Within GGA-PBEsol, IrGaV<sub>6</sub> (space group Pm-3) is found to have a formation energy of -0.38 eV per atom. IrZr<sub>3</sub>N (space group Cmcm) was studied in r2SCAN+rVV10, where its formation energy equals -1.29 eV per atom. Within GGA-PBEsol, PdRuSi<sub>4</sub> (space group R-3m) is found to have a formation energy of -0.35 eV per atom. Cs2Ag2ZnHgSe4 (space group C222) was studied in HSE, where its formation energy equals -0.73 eV per atom. Na2ZnSnS4 (space group Pmn21) was studied in HSE, where its formation energy equals -0.92 eV per atom. Rh<sub>3</sub>Cr (space group Pmmn) was studied in r²SCAN, where its formation energy equals -0.11 eV per atom. Within r2SCAN+rVV10, C<sub>10</sub>H<sub>12</sub>Br<sub>4</sub>O (space group P2<sub>1</sub>) is found to have a formation energy of -0.10 eV per atom. Zn<sub>5</sub>NiZr<sub>6</sub> (space group Immm) was studied in r²SCAN, where its formation energy equals -0.30 eV per atom. Gd<sub>4</sub>C<sub>2</sub>Br<sub>3</sub> (space group Pnma) was studied in r²SCAN, where its formation energy equals -1.32 eV per atom. Within r2SCAN+rVV10, Ir<sub>2</sub>Ac<sub>4</sub>Se (space group R-3m) is found to have a formation energy of -1.11 eV per atom. Within r2SCAN+U, WTiCoO<sub>6</sub> (space group P-31c) is found to have a formation energy of -2.33 eV per atom. CuRu<sub>3</sub>Hf<sub>4</sub> (space group Pmmm) was studied in r²SCAN, where its formation energy equals -0.66 eV per atom.